Compound	Symmetry	Functional	Result
BaMoF₆	R-3m	PET-OMat-S (machine-learned potential)	unit cell volume (hexagonal axes) 381.5 Å³; number of atoms in the cell 24
Li₂AuSn	F-43m	GGA-PBEsol	unit cell volume (Z = 4) 266.7 Å³
LuNi₂B₂C	I4/mmm	PET-MAD-S 1.6 (machine-learned potential)	unit cell volume (12 atoms) 124.7 Å³; volume per atom 10.39 Å³
Nd10OSe14	I41/acd	B3LYP	unit cell volume (Z = 8) 5382 Å³